First-principles data

Formula & Space group & Theory & Result \\
\hline
Ca$_{2}$AuIn & P4/mmm & r2SCAN & 3d-projected local density of states at the Fermi level per eV per calcium atom 0.48; 5d-projected local density of states at the Fermi level per eV per gold atom 0.057; 5s-projected local density of states at the Fermi level per eV per indium atom 0.052; 5p-projected local density of states at the Fermi level per eV per indium atom 0.73 \\
PtSbTe4 & P2/m & r²SCAN+rVV10 & 5d-projected local density of states at the Fermi level per eV per platinum atom 0.23; 5s-projected local density of states at the Fermi level per eV per antimony atom 0.20; 5p-projected local density of states at the Fermi level per eV per antimony atom 0.10; 5s-projected local density of states at the Fermi level per eV per tellurium atom 0.015; 5p-projected local density of states at the Fermi level per eV per tellurium atom 0.41 \\